First-principles data

Formula; Space group; Case; Theory; Remark; Result
Sn5Se6; R-3m; +2% biaxial strain in the (0001) plane; v2-sregTM; -; DOS near EF (about ±0.4 eV) 0.444 states/eV per atom
CuAl7; Fm-3m; -; rev-vdW-DF2; -; DOS near EF (about ±0.4 eV) 0.358 states/eV per atom
Nb5Te4; I4/m; La_Nb (12-fold site), 1 in 15; r2SCAN; -; DOS near EF (about ±0.4 eV) 0.636 states/eV per atom
Co6GaAl5; Cmmm; -; AM05; -; DOS near EF (about ±0.4 eV) 0.522 states/eV per atom
TaSnPtS6; P1; V substituting for Ta, 1 in 4; r2SCAN+rVV10; doubtful: the cells may differ in a second way, such as a distortion that only some of them made, so their differences needn't come from the stated change; DOS near EF (about ±0.4 eV) 0.186 states/eV per atom
ZrTi3Mo6Cr2; R3m; -; PBEsol; -; "DOS near EF (about ±0.4 eV) 0.701 states/eV per atom; Voigt–Reuss–Hill shear modulus 66.33 GPa; E_Hill 179.7 GPa; stiffness matrix element C11 311.2 GPa; stiffness matrix element C12 165.7 GPa; stiffness matrix element C13 154.7 GPa"
ZrScPd4Zn6; I4mm; -; r2SCAN; -; "DOS near EF (about ±0.4 eV) 0.506 states/eV per atom; largest normal-mode wavenumber at the simulation cell's Brillouin-zone center 229.0 1/cm; mixing energy relative to ScPd2Zn3 and ZrPd2Zn3 in the P4mm structure 9.624 meV per atom"
LaCuAuGa2; I-4m2; -; LDA; -; DOS near EF (about ±0.4 eV) 0.600 states/eV per atom